formula	method	γ_int [J m-2]
ZnO (000-1) covered by IrGa	r2SCAN meta-GGA	1.02
Si (111) covered by Hf3Si2, with Pt segregated at the interface	r2SCAN meta-GGA	0.42
MoP on Si(111)	r2SCAN meta-GGA	1.22
CoSi2 on Si(001), with segregated Sr	r2SCAN meta-GGA	0.98